Computed values

Compound; Method; Result
barium selenide (100) (Fm-3m)/silicon carbide (100) (F-43m) interface; r²SCAN+rVV10; shortest distance across 2.02 Å
zinc aluminate (111) (Fd-3m)/lead(II) oxide (100) (Pbcm) interface; r²SCAN+rVV10; shortest distance across 1.74 Å
Co2MnGe(111) (Fm-3m)/TlErS2(0001) (R-3m) interface; r²SCAN+rVV10; "shortest distance across 2.42 Å; interface dipole 1.21 eV"
Pm-3m TmMg(110) on Fm-3m CdF2(110); r²SCAN+rVV10; "shortest distance across 2.00 Å; interface dipole 0.139 eV"
tantalum dioxide (100) (P4_2/mnm)/zirconium disulfide (0001) (P-3m1) interface; r²SCAN+rVV10; "shortest distance across 2.90 Å; interface dipole -0.71 eV"
bismuth(0001) (R-3m)/cadmium oxide (100) (Fm-3m) interface, coincidence cell 2; r²SCAN+rVV10; "shortest distance across 2.71 Å; interface dipole -0.269 eV"
NaTmS2(10-14) (R-3m)/strontium bismuth tantalate (100) (Cmc2_1) interface; r²SCAN+rVV10; "shortest distance across 2.15 Å; interface dipole -1.41 eV"
R32 Ni3S2(01-12) on P-3m1 MgCl2(0001); r²SCAN+rVV10; "shortest distance across 2.52 Å; interface dipole 0.75 eV"
bismuth ferrite (11-20) (R3c)/copper tantalum sulfide (110) (P-43m) interface; r²SCAN+rVV10; "shortest distance across 1.94 Å; interface dipole 0.17 eV"
vanadium nitride (100) (Fm-3m)/aluminum fluoride (11-20) (R-3c) interface; r²SCAN+rVV10; "shortest distance across 1.94 Å; interface dipole -2.42 eV"
F-43m AlSb(100) on I-42d CuAlTe2(001), fit 4; r²SCAN+rVV10; shortest distance across 2.52 Å
TbHg(110) (Pm-3m)/BaCu2Se2(001) (Pnma) interface; r²SCAN+rVV10; "shortest distance across 2.46 Å; interface dipole -0.82 eV"